rVV10 gives As14In2Te19 [P1] (far pair) a minimum In–In separation of 5.110 Å.